| formula | symmetry | theory | result | expt. |
|---|---|---|---|---|
| PdCo₄Sc | F4̄3m | DFT-r2SCAN | distance to the convex hull 90 meV atom⁻¹; cohesion energy 4.72 eV atom⁻¹; N(E_F) 0.92 per eV per atom; Sommerfeld parameter γ from the bare DOS at E_F 12.96 mJ/(mol K²); ρ 8.23 g/cm³ | - |
| IrFeTiHf | F4̄3m | DFT-r2SCAN | distance to the convex hull 47 meV atom⁻¹; cohesion energy 6.34 eV atom⁻¹; N(E_F) 0.40 per eV per atom; Sommerfeld parameter γ from the bare DOS at E_F 3.80 mJ/(mol K²); ρ 12.67 g/cm³; formation energy per atom including spin-orbit coupling -0.637 eV atom⁻¹ | - |
| In₁₂Ir₆Sr | R3̄m | DFT-r2SCAN | distance to the convex hull 70 meV atom⁻¹; cohesion energy 4.12 eV atom⁻¹; N(E_F) 0.35 per eV per atom; Sommerfeld parameter γ from the bare DOS at E_F 16.0 mJ/(mol K²); ρ 10.53 g/cm³; formation energy per atom including spin-orbit coupling -0.251 eV atom⁻¹ | - |
| TiSc₃N₄ | Cmmm | DFT-r2SCAN | distance to the convex hull 3 meV atom⁻¹; cohesion energy 6.61 eV atom⁻¹; N(E_F) 0.18 per eV per atom; Sommerfeld parameter γ from the bare DOS at E_F 3.28 mJ/(mol K²); ρ 4.59 g/cm³ | - |
| Au₂CoY₆ | P2₁/c | DFT-r2SCAN | distance to the convex hull 78 meV atom⁻¹; cohesion energy 4.45 eV atom⁻¹; N(E_F) 0.97 per eV per atom; Sommerfeld parameter γ from the bare DOS at E_F 20.52 mJ/(mol K²); ρ 6.74 g/cm³; formation energy per atom including spin-orbit coupling -0.443 eV atom⁻¹ | - |
| Ca6MgZn2 | Immm | DFT-r2SCAN | distance to the convex hull 9 meV atom⁻¹; cohesion energy 2.03 eV atom⁻¹; N(E_F) 0.97 per eV per atom; Sommerfeld parameter γ from the bare DOS at E_F 20.52 mJ/(mol K²); ρ 2.22 g/cm³ | - |
| Ni₃Ba₂Si₅ | Ibam | DFT-r2SCAN | distance to the convex hull 120 meV atom⁻¹; cohesion energy 4.57 eV atom⁻¹; N(E_F) 0.40 per eV per atom; Sommerfeld parameter γ from the bare DOS at E_F 9.4 mJ/(mol K²); ρ 4.93 g/cm³ | - |
| Zn₂Cu₇Sc₃ | R3̄m | DFT-r2SCAN | distance to the convex hull 29 meV atom⁻¹; cohesion energy 3.76 eV atom⁻¹; N(E_F) 0.62 per eV per atom; Sommerfeld parameter γ from the bare DOS at E_F 17.5 mJ/(mol K²); ρ 6.77 g/cm³ | - |
| Ba2Mg3Cd | P63/mmc | DFT-r2SCAN | distance to the convex hull 0.0 meV atom⁻¹; cohesion energy 1.89 eV atom⁻¹; N(E_F) 0.80 per eV per atom; Sommerfeld parameter γ from the bare DOS at E_F 11.28 mJ/(mol K²); ρ 3.95 g/cm³ | - |
| PtCo₃Se₈ | C2/m | r2SCAN+rVV10 | distance to the convex hull 49 meV atom⁻¹; cohesion energy 3.89 eV atom⁻¹; N(E_F) 0.52 per eV per atom; Sommerfeld parameter γ from the bare DOS at E_F 14.5 mJ/(mol K²); ρ 7.55 g/cm³; formation energy per atom including spin-orbit coupling -0.334 eV atom⁻¹ | - |
| Sc₈C₃OSe₄ | R3̄m | DFT-r2SCAN | distance to the convex hull 35 meV atom⁻¹; cohesion energy 5.91 eV atom⁻¹; N(E_F) 0.29 per eV per atom; Sommerfeld parameter γ from the bare DOS at E_F 11.0 mJ/(mol K²); ρ 4.71 g/cm³ | - |
| cobalt monosilicide (CoSi) | C2/m | DFT-r2SCAN | distance to the convex hull 90 meV atom⁻¹; cohesion energy 5.09 eV atom⁻¹; N(E_F) 0.36 per eV per atom; Sommerfeld parameter γ from the bare DOS at E_F 1.70 mJ/(mol K²); ρ 6.82 g/cm³ | CoSi (B20, P213): density 6.5 g/cm³; CoSi (P213): Sommerfeld coefficient 1.3 mJ/(mol K²) |
| VTaTi₂C₄ | P2/m | DFT-r2SCAN | distance to the convex hull 48 meV atom⁻¹; cohesion energy 7.37 eV atom⁻¹; N(E_F) 0.36 per eV per atom; Sommerfeld parameter γ from the bare DOS at E_F 6.72 mJ/(mol K²); ρ 7.72 g/cm³; formation energy per atom including spin-orbit coupling -0.815 eV atom⁻¹ | - |
| InPt₄Sr₂Ge₃ | P4̄m2 | DFT-r2SCAN | distance to the convex hull 28 meV atom⁻¹; cohesion energy 4.87 eV atom⁻¹; N(E_F) 0.51 per eV per atom; Sommerfeld parameter γ from the bare DOS at E_F 12.0 mJ/(mol K²); ρ 10.45 g/cm³; formation energy per atom including spin-orbit coupling -0.806 eV atom⁻¹ | - |
| Mg3ScS4 | Cmmm | DFT-r2SCAN | distance to the convex hull 84 meV atom⁻¹; cohesion energy 4.33 eV atom⁻¹; N(E_F) 0.21 per eV per atom; Sommerfeld parameter γ from the bare DOS at E_F 4.00 mJ/(mol K²); ρ 2.87 g/cm³ | - |
| ZrNi4 | C2/m | DFT-r2SCAN | distance to the convex hull 2 meV atom⁻¹; cohesion energy 5.22 eV atom⁻¹; N(E_F) 0.90 per eV per atom; Sommerfeld parameter γ from the bare DOS at E_F 10.55 mJ/(mol K²); ρ 8.63 g/cm³ | ZrNi4 (phase not stated): density 8.4 g/cm³ |
| CoNi5Cu2 | I4/mmm | DFT-r2SCAN | distance to the convex hull 35 meV atom⁻¹; cohesion energy 4.44 eV atom⁻¹; N(E_F) 0.61 per eV per atom; Sommerfeld parameter γ from the bare DOS at E_F 11.44 mJ/(mol K²); ρ 9.23 g/cm³ | - |
| GaPtMo₆ | Pm3̄ | DFT-r2SCAN | distance to the convex hull 26 meV atom⁻¹; cohesion energy 5.44 eV atom⁻¹; N(E_F) 0.59 per eV per atom; Sommerfeld parameter γ from the bare DOS at E_F 11.04 mJ/(mol K²); ρ 11.41 g/cm³; formation energy per atom including spin-orbit coupling -0.156 eV atom⁻¹ | - |
| AlRh₂Ca | P4/mmm | DFT-r2SCAN | distance to the convex hull 99 meV atom⁻¹; cohesion energy 4.82 eV atom⁻¹; N(E_F) 0.37 per eV per atom; Sommerfeld parameter γ from the bare DOS at E_F 3.48 mJ/(mol K²); ρ 7.01 g/cm³ | - |
| LaPt3Sn | I4mm | DFT-r2SCAN | distance to the convex hull 85 meV atom⁻¹; cohesion energy 5.73 eV atom⁻¹; N(E_F) 0.47 per eV per atom; Sommerfeld parameter γ from the bare DOS at E_F 5.55 mJ/(mol K²); ρ 13.3 g/cm³; formation energy per atom including spin-orbit coupling -0.854 eV atom⁻¹ | - |
| LaPdCuSi2 | I-4m2 | DFT-r2SCAN | distance to the convex hull 0.0 meV atom⁻¹; cohesion energy 5.04 eV atom⁻¹; N(E_F) 0.36 per eV per atom; Sommerfeld parameter γ from the bare DOS at E_F 4.20 mJ/(mol K²); ρ 6.84 g/cm³ | - |
| Ag₂Rh₂La₅ | Cmce | DFT-r2SCAN | distance to the convex hull 48 meV atom⁻¹; cohesion energy 4.50 eV atom⁻¹; N(E_F) 1.05 per eV per atom; Sommerfeld parameter γ from the bare DOS at E_F 22.32 mJ/(mol K²); ρ 7.45 g/cm³ | - |
| IrCa₄Ge | C2/c | DFT-r2SCAN | distance to the convex hull 48 meV atom⁻¹; cohesion energy 3.72 eV atom⁻¹; N(E_F) 0.49 per eV per atom; Sommerfeld parameter γ from the bare DOS at E_F 6.90 mJ/(mol K²); ρ 4.20 g/cm³; formation energy per atom including spin-orbit coupling -0.487 eV atom⁻¹ | - |
| Ga₂AuMg₈ | Immm | DFT-r2SCAN | distance to the convex hull 43 meV atom⁻¹; cohesion energy 2.28 eV atom⁻¹; N(E_F) 0.29 per eV per atom; Sommerfeld parameter γ from the bare DOS at E_F 7.4 mJ/(mol K²); ρ 4.05 g/cm³; formation energy per atom including spin-orbit coupling -0.211 eV atom⁻¹ | - |
| NiSc₂Si₂ | C2/m | DFT-r2SCAN | distance to the convex hull 3 meV atom⁻¹; cohesion energy 5.30 eV atom⁻¹; N(E_F) 0.42 per eV per atom; Sommerfeld parameter γ from the bare DOS at E_F 4.95 mJ/(mol K²); ρ 4.22 g/cm³ | - |
| RuEu₆O₁₂ | R3̄ | DFT-r2SCAN | distance to the convex hull 0.0 meV atom⁻¹; cohesion energy 5.56 eV atom⁻¹; N(E_F) 0.56 per eV per atom; Sommerfeld parameter γ from the bare DOS at E_F 24.9 mJ/(mol K²); ρ 7.49 g/cm³ | - |
| AgSrBa | C2/m | DFT-r2SCAN | distance to the convex hull 36 meV atom⁻¹; cohesion energy 2.40 eV atom⁻¹; N(E_F) 0.94 per eV per atom; Sommerfeld parameter γ from the bare DOS at E_F 6.69 mJ/(mol K²); ρ 4.55 g/cm³ | - |
| Pt₂Mg₃ | P3̄m1 | DFT-r2SCAN | distance to the convex hull 71 meV atom⁻¹; cohesion energy 4.05 eV atom⁻¹; N(E_F) 0.37 per eV per atom; Sommerfeld parameter γ from the bare DOS at E_F 4.30 mJ/(mol K²); ρ 8.38 g/cm³; formation energy per atom including spin-orbit coupling -0.712 eV atom⁻¹ | - |
| Ho4Ni2InGe4 | C2/m | DFT-r2SCAN | distance to the convex hull 0.0 meV atom⁻¹; N(E_F) 0.29 per eV per atom; Sommerfeld parameter γ from the bare DOS at E_F 7.4 mJ/(mol K²); ρ 9.20 g/cm³ | - |
| Pt₁₂PdMn₃ | P4/mmm | DFT-r2SCAN | distance to the convex hull 0.0 meV atom⁻¹; cohesion energy 5.52 eV atom⁻¹; N(E_F) 0.75 per eV per atom; Sommerfeld parameter γ from the bare DOS at E_F 28.3 mJ/(mol K²); ρ 18.06 g/cm³; formation energy per atom including spin-orbit coupling -0.382 eV atom⁻¹ | - |
| RhScSi₂ | Pnma | DFT-r2SCAN | distance to the convex hull 0.0 meV atom⁻¹; cohesion energy 5.65 eV atom⁻¹; N(E_F) 0.17 per eV per atom; Sommerfeld parameter γ from the bare DOS at E_F 1.56 mJ/(mol K²); ρ 5.61 g/cm³ | density 5.62 g/cm³ (ordered YZn3 type, from lattice constants, X-ray diffraction) |
| VNb₅ | Cmmm | DFT-r2SCAN | distance to the convex hull 34 meV atom⁻¹; cohesion energy 6.12 eV atom⁻¹; N(E_F) 1.17 per eV per atom; Sommerfeld parameter γ from the bare DOS at E_F 16.50 mJ/(mol K²); ρ 8.16 g/cm³ | - |